Sr5Sn2P6 (Pbam), (110) surface, ending in Sr over P, Sr and SnP2 by r²SCAN+rVV10 → direction-averaged surface stress (tensile positive) -0.7 N/m
Zr4NbFe5 (P4/mmm) by DFT-r2SCAN → magnetization M 0.0 μB per atom
Mg2Cu3Si-type Mn2Co3Ge by DFT-HSE06 → V/N 13 Å³/atom
L12 Ni3Al by DFT-r2SCAN → cohesive energy 4.80 eV atom⁻¹; vs measured: cohesive energy 4.62 eV per atom (L1_2)
CuTa2O6 (C2/m) by r²SCAN+U → mean atoms-in-molecules (AIM) charge on Cu 1.33 e, mean atoms-in-molecules (AIM) charge on Ta 2.96 e, mean atoms-in-molecules (AIM) charge on O -1.21 e
O4 Ru1 (C2/c) by G0W0+BSE → energy of the first bright exciton 3.767 eV
Ca1 H4 O4 P2 (C2/c) by r²SCAN+rVV10 → lattice vibrational free energy at 50 K 145 meV/atom, lattice vibrational free energy at 100 K 143 meV/atom, lattice vibrational free energy at 200 K 134 meV/atom, lattice vibrational free energy at 298 K 119 meV/atom, lattice vibrational free energy at 600 K 50 meV/atom, lattice vibrational free energy at 1000 K -86 meV/atom
Ca1 Pd2 Si2 (I4/mmm) by DFT-r2SCAN → absorption cross section per unit volume of a small sphere in water from 400 to 700 nm 32 μm²/μm³, absorption cross section per unit volume of a small sphere in water from 700 to 1350 nm 5.4 μm²/μm³
Al3 B3 N4 P2 (P3m1) by rev-vdW-DF2 → E_form -0.7 eV atom⁻¹
kyawthuite (BiSbO4) (C2/c), interstitial Sb, in the growth that favours it most by r²SCAN with HSE06 band edges (remark: further charges may be stable) → defect formation energy of the +5 charge state for EF at the valence band edge -7.26 eV, defect formation energy of the +4 charge state for EF at the valence band edge -5.35 eV, defect formation energy of the +3 charge state for EF at the valence band edge -4.44 eV, defect formation energy of the +2 charge state for EF at the valence band edge -1.12 eV, defect formation energy of the +1 charge state for EF at the valence band edge 2.26 eV
RhPt2Ge3 (R-3c) by DFT-r2SCAN → intensity reflection coefficient at 450 nm 55 %, intensity reflection coefficient at 550 nm 54 %, intensity reflection coefficient at 633 nm 58 %, intensity reflection coefficient at 650 nm 57 %
Hf2 Nb2 S7 Te1 (Pm) by HSE06+D3(BJ) → computed band gap 0.0 eV